{"formula": "Dy2AgO4", "sg": "Cmce", "xc": "r2SCAN+rVV10", "unit cell volume [Å³]": 374.9, "number of formula units Z": 4, "volume per atom [Å³]": 13.39}
{"formula": "tetragonal Sr₂IrO₄", "sg": "P4/mmm, No. 123", "xc": "DFT-PBEsol", "cell volume V [Å³]": 112.2, "number of atoms in the cell": 7, "volume per atom [Å³]": 16.02}
{"formula": "rhombohedral BiSb₃STe₅", "sg": "R3m, No. 160", "xc": "PBE+D3(BJ)", "cell volume V (hexagonal axes, 30 atoms) [Å³]": 913.0}
{"formula": "monoclinic HgZn₅S₆", "sg": "Pm, No. 6", "xc": "Stillinger-Weber (force field)", "unit cell volume (Z = 1) [Å³]": 248.2, "volume per atom [Å³]": 20.69}